Calculated properties

[DFT-PBEsol] Nb2TaMo [C2/m], on the lattice of Nb2WMo: EPC constant λ = 0.797, electronic mean free path at T = 300 K = 5.277 nm
[DFT (r2SCAN)] tantalum niobium germanide (Ta2NbGe6) [C222, #21]: EPC constant λ = 0.655, electronic mean free path at T = 300 K = 4.550 nm
[DFT (r2SCAN)] hafnium niobium nitride (HfNbN) [Pmn2_1, #31]: EPC constant λ = 0.172, electronic mean free path at T = 300 K = 11.93 nm